## SrCoSn2 (Cmcm)
r2SCAN results
volume of the unit cell: 402.7 Å³
number of atoms in the cell: 16

## Ag6Mg3Ge4O12 (C2/m)
r2SCAN results
conventional cell volume: 602.0 Å³
number of atoms in the cell: 50

## tetragonal ZnInGaSe4 (I-4)
r2SCAN results
unit cell volume: 360.2 Å³
number of atoms in the cell: 14

## Na2LiNiF6 (I4/mmm)
r²SCAN+U results
cell volume: 218.2 Å³
number of formula units Z: 2
volume per atom: 10.91 Å³

## orthorhombic K2CrTa5O15 (Cmmm)
PBE+U results
unit cell volume (46 atoms): 615.5 Å³

## Te2As2S (P-1)
rVV10 results
unit-cell volume (10 atoms): 293.8 Å³

## Rb3Cl2F5 (P-3m1)
r2SCAN results
volume of the unit cell (10 atoms): 248.4 Å³

## hexagonal BaPtZn (P63/mmc)
r2SCAN results
volume of the unit cell (Z = 2): 156.4 Å³

## AlB2-type TaB2 (P6/mmm)
PBE results
unit cell volume (Z = 1): 27.70 Å³

## monoclinic Sc2YInO6 (Cm)
LDA results
volume of the conventional unit cell (Z = 2): 253.0 Å³
volume per atom: 12.65 Å³

## rhombohedral RaSrSe2 (R-3m)
SOGGA results
unit-cell volume (hexagonal axes, Z = 3): 403.6 Å³

## orthorhombic YPdGa2 (Cmcm)
PBEsol results
unit cell volume (Z = 4): 286.4 Å³

## MoF3 (R-3c)
r2SCAN results
volume of the unit cell (hexagonal axes, Z = 6): 340.6 Å³

## orthorhombic Sc3SeP2 (Immm)
LDA results
cell volume V: 217.7 Å³
number of atoms in the cell: 12
volume per atom: 18.14 Å³

## tetragonal ZrZnIn2 (P4/mmm)
PET-OMat-S (machine-learned potential) results
unit cell volume: 81.98 Å³
number of atoms in the cell: 4
volume per atom: 20.49 Å³

## L10 NiFe (P4/mmm)
PBEsol results
remark: not the ground state
cell volume V (2 atoms): 21.21 Å³

## W3Ta2 (Fmmm)
EAM (force field) results
unit cell volume: 332.2 Å³
number of atoms in the cell: 20

## Au3Ag3Ga (P63/m)
PET-OMat-S (machine-learned potential) results
volume of the unit cell: 247.9 Å³
number of atoms in the cell: 14

## orthorhombic CaMnGa4 (Pmma)
r2SCAN results
conventional cell volume: 218.0 Å³
number of atoms in the cell: 12
volume per atom: 18.17 Å³

## monoclinic V2Ta2Mo3 (C2/m)
r2SCAN results
cell volume (Z = 2): 219.4 Å³

## trigonal InSiTe3 (P-31m)
r²SCAN+rVV10 results
unit cell volume (10 atoms): 314.0 Å³
volume per atom: 31.40 Å³

## tetragonal Y2MnCu4As3 (P-4m2)
PBEsol results
cell volume: 162.0 Å³
number of atoms in the cell: 10

## trigonal CrGe3 (P-3m1)
r2SCAN results
unit-cell volume (Z = 8): 659.2 Å³
volume per atom: 20.60 Å³

## hexagonal ZrNiGa (P-62m)
PBEsol results
volume of the unit cell (Z = 3): 137.3 Å³

## Li10Ca3Fe2 (P63/mmc)
PBE results
unit cell volume: 656.7 Å³
number of formula units Z: 2

## tetragonal Th2BiN2 (I4/mmm)
optB86b-vdW results
unit cell volume: 230.0 Å³
number of atoms in the cell: 10

## Hf2ZrGe2 (P4/mbm)
r2SCAN results
unit cell volume: 189.5 Å³
number of atoms in the cell: 10

## TaRu3C (Pm-3m)
r²SCAN+rVV10 results
unit cell volume: 64.80 Å³
number of atoms in the cell: 5

## monoclinic Ge4Si3C (Pm)
PET-OMAD-S (machine-learned potential) results
volume of the unit cell: 147.2 Å³
number of formula units Z: 1
volume per atom: 18.41 Å³

## Cd4ZnGa (P4/mmm)
TM results
unit cell volume (6 atoms): 115.1 Å³
volume per atom: 19.18 Å³

## Ti6AuPd (Pm-3)
EAM (force field) results
unit cell volume: 143.9 Å³
number of formula units Z: 1
volume per atom: 17.98 Å³

## trigonal ordered Mg0.5Hg0.5S0.25Se0.75 (P3m1)
LDA results
conventional cell volume (8 atoms): 206.2 Å³